{"formula": "DyFe2Si2", "sg": "#139", "xc": "DFT (r2SCAN)", "TC (4f magnetic moments excluded) [K]": 976, "molecular-field ordering temperature without the contribution of the 4f moments [K]": 1610, "Weiss constant θ without 4f-electron moments [K]": 1610, "magnon bandwidth [meV]": 721}